compound; functional; remark; valence offset (film less substrate) [eV]; conduction offset (film less substrate) [eV]
monoclinic HfSe3(001) on monoclinic SrNb2O6(010); r²SCAN+rVV10 with HSE06 band edges; -; 1.89; -1.79
rhombohedral CrCl3(0001) on hexagonal MoTe2(0001); r²SCAN+rVV10 with HSE06 band edges; -; -2.85; -0.148
cubic LiBr(100) on cubic Li2O(111); r²SCAN+rVV10 with HSE06 band edges; -; -1.70; -2.23
R-3m SmSI(0001) on P-4m2 Ga2AsP(100) [zincblende (110)]; r²SCAN+rVV10 with HSE06 band edges; 4f levels left out; -1.42; 0.00
orthorhombic Si2CN4(100) on cubic InSb(100); r²SCAN+rVV10 with HSE06 band edges; -; -1.97; 3.71
rhombohedral Ba3V2O8(0001) on trigonal SrMg2As2(0001); r²SCAN+rVV10 with HSE06 band edges; -; -3.66; -0.177